DFT results

compound; symmetry; theory; result
GaAlN2; No. 123; PET-MAD-S 1.6 (machine-learned potential); conventional cell volume (4 atoms) 35.25 Å³
SiP; No. 12; r²SCAN+rVV10; volume of the conventional unit cell (Z = 12) 497.0 Å³
InCd3; No. 221; r2SCAN; cell volume (Z = 1) 91.28 Å³
In2Sr3As4; No. 12; r²SCAN+D3(BJ); "conventional cell volume 533.6 Å³; number of formula units Z 2; volume per atom 29.64 Å³"